First-principles data

- Ti3Rh5 [Cmmm]: r²SCAN shear modulus 94.5 GPa, Young's modulus 249 GPa, Poisson ratio 0.32, density 9.51 g/cm³, hydrostatic bulk modulus 227 GPa, universal anisotropy index 0.32
- spinel NiRh₂S₄: r²SCAN shear modulus 45 GPa, Young's modulus 117 GPa
- Sn4As3 [R-3m]: r2SCAN+rVV10 shear modulus 37.6 GPa, Young's modulus 91.7 GPa, Poisson ratio 0.22, density 6.66 g/cm³, hydrostatic bulk modulus 54.1 GPa, universal anisotropy index 0.53
- monoclinic Na₃ScCl₆ [P2₁/c]: r2SCAN+rVV10 shear modulus 14 GPa, Young's modulus 35 GPa
- tetragonal Ba₂ScO₃F [I4mm]: r²SCAN shear modulus 46.1 GPa, Young's modulus 119 GPa, Poisson ratio 0.29, density 5.52 g/cm³, hydrostatic bulk modulus 94.3 GPa, universal anisotropy index 0.34
- triclinic NiRh₆Ir₂ [P1̄]: r²SCAN shear modulus 129 GPa, Young's modulus 337 GPa, Poisson ratio 0.30, density 14.4 g/cm³, hydrostatic bulk modulus 285 GPa, universal anisotropy index 0.30
- Ca3GaAlGe2 [Imm2]: r²SCAN shear modulus 38.9 GPa, Young's modulus 93.5 GPa, Poisson ratio 0.20, density 3.53 g/cm³, hydrostatic bulk modulus 51.0 GPa, universal anisotropy index 0.26
- orthorhombic ordered Hg₀.₅Cd₀.₅Te₀.₅S₀.₅ [I2₁2₁2₁]: r2SCAN+rVV10 shear modulus 14 GPa, Young's modulus 39 GPa
- Ti3OsIr [P4mm]: GGA-PBEsol shear modulus 113 GPa, Young's modulus 290 GPa
- orthorhombic CaRu₂GaC [Cmcm]: r²SCAN shear modulus 50.1 GPa, Young's modulus 135 GPa, Poisson ratio 0.35, density 6.81 g/cm³, hydrostatic bulk modulus 145 GPa, universal anisotropy index 0.26
- trigonal Mg₂ZnO₃ [P3̄m1]: r²SCAN shear modulus 104 GPa, Young's modulus 261 GPa
- orthorhombic Y₆Rh₅Zn [Immm]: r²SCAN shear modulus 37.8 GPa, Young's modulus 101 GPa, Poisson ratio 0.34, density 7.58 g/cm³, hydrostatic bulk modulus 106 GPa, universal anisotropy index 0.01
- hexagonal Zr₆GaSn₂ [P6̄2m]: r²SCAN shear modulus 63.8 GPa, Young's modulus 161 GPa, Poisson ratio 0.26, density 7.08 g/cm³, hydrostatic bulk modulus 113 GPa, universal anisotropy index 0.21
- tetragonal Sc₄CoPt [I422]: r²SCAN shear modulus 28 GPa, Young's modulus 75 GPa
- monoclinic Y₂PaCo₂ [C2/c]: GGA-PBEsol shear modulus 36 GPa, Young's modulus 97 GPa
- Cu2AlSeS2 [Cc]: r²SCAN shear modulus 27.9 GPa, Young's modulus 75.1 GPa, Poisson ratio 0.34, density 4.31 g/cm³, hydrostatic bulk modulus 80.7 GPa, universal anisotropy index 1.0
- cubic Ru₂MoGa [Fm3̄m]: r²SCAN shear modulus 109 GPa, Young's modulus 286 GPa
- monoclinic ScTi₅N₆ [C2/m]: r²SCAN shear modulus 196 GPa, Young's modulus 476 GPa
- tetragonal Mo₈Cr [I4/mmm]: r²SCAN shear modulus 124 GPa, Young's modulus 318 GPa, Poisson ratio 0.28, density 9.90 g/cm³, hydrostatic bulk modulus 245 GPa, universal anisotropy index 0.31
- monoclinic Cd₃Te₂Se [Cc]: r2SCAN+rVV10 shear modulus 13.9 GPa, Young's modulus 37.9 GPa, Poisson ratio 0.36, density 5.74 g/cm³, hydrostatic bulk modulus 46.1 GPa, universal anisotropy index 1.1
- kesterite-type Ag₂ZnGeSe₄: r²SCAN shear modulus 15.7 GPa, Young's modulus 43.1 GPa, Poisson ratio 0.37, density 5.60 g/cm³, hydrostatic bulk modulus 55.2 GPa, universal anisotropy index 0.67
- Zr3Ti2Ni3 [P63/mcm]: r²SCAN shear modulus 44.0 GPa, Young's modulus 119 GPa, Poisson ratio 0.35, density 6.84 g/cm³, hydrostatic bulk modulus 135 GPa, universal anisotropy index 0.39
- monoclinic AgBi₂S₃F [P2₁/m]: r²SCAN shear modulus 12.4 GPa, Young's modulus 33.9 GPa, Poisson ratio 0.37, density 6.97 g/cm³, hydrostatic bulk modulus 37.5 GPa, universal anisotropy index 4.4
- BaCo(PO4)F [P212121]: r2SCAN+U shear modulus 35.9 GPa, Young's modulus 93.1 GPa, Poisson ratio 0.30, density 4.87 g/cm³, hydrostatic bulk modulus 76.1 GPa, universal anisotropy index 0.30